{"formula": "SrMgSi (strontium magnesium silicide)", "sg": "Pnma, No. 62", "case": "Al dopant on a Mg site", "xc": "DD-RSH-CAM", "(+/0) level relative to the valence band maximum [eV]": 0.27, "(+/0) level's depth below the conduction band minimum [eV]": 0.00}
{"formula": "wurtzite GaN", "sg": "P63mc, No. 186", "case": "B dopant on a Ga site next to a Ga vacancy defect", "xc": "HSE06", "remark": "B_Ga–v_Ga can rearrange into a lower defect", "(2-/3-) level relative to the valence band maximum [eV]": 2.30, "(2-/3-) level's depth below the conduction band minimum [eV]": 0.90}
{"formula": "BaAlNbO5 (barium aluminum niobium oxide)", "sg": "C2/c, No. 15", "case": "Al on the Nb site", "xc": "r2SCAN with HSE06 band edges", "(-/2-) level relative to the valence band maximum [eV]": 1.99, "(-/2-) level's depth below the conduction band minimum [eV]": 2.49}
{"formula": "beta-Ca3N2", "case": "C dopant on a N site", "xc": "HSE06", "(3+/2+) level relative to the valence band maximum [eV]": 0.68, "(3+/2+) level's depth below the conduction band minimum [eV]": 1.04, "(2+/+) level relative to the valence band maximum [eV]": 1.13, "(2+/+) level's depth below the conduction band minimum [eV]": 0.58, "(+/0) level relative to the valence band maximum [eV]": 1.45, "(+/0) level's depth below the conduction band minimum [eV]": 0.26}